We ran G0W0 from r2SCAN, with spin-orbit coupling where it matters, averaged at 300 K, over all directions on ordered Ga₀.₂₅Al₀.₇₅N (space group Pmn2₁) and found that its average effective mass of holes in one-shot GW is 1.07 m₀.